formula & symmetry & system & theory & result \\
\hline
rhombohedral TiVO$_{2}$ & R$\bar{3}$m & no spin & r2SCAN & density ρ 5.85 g/cm3; cohesive energy 5.84 eV per atom; total DOS at the Fermi energy 1.08 per eV per atom \\
LaAgSn2O6 & Pmn21 & - & r2SCAN & density ρ 7.43 g/cm3; formation energy ΔE$_{cp}$ relative to the most competing phases 94 meV per atom; cohesive energy 5.07 eV per atom \\